We ran r2SCAN+rVV10 on KOH·4H2O (Cmm2) and found that its density is 1.87 g/cc, its energy above the lowest-energy combination of other phases is 23 meV atom⁻¹ and its atomisation energy per atom is 3.57 eV per atom.
When CuZnSb (F-43m) is calculated with r2SCAN, the density is 7.51 g/cc, the energy above the lowest-energy combination of other phases is 61 meV atom⁻¹, the atomisation energy per atom is 2.67 eV per atom and the total DOS at the Fermi energy is 0.25 per eV per atom.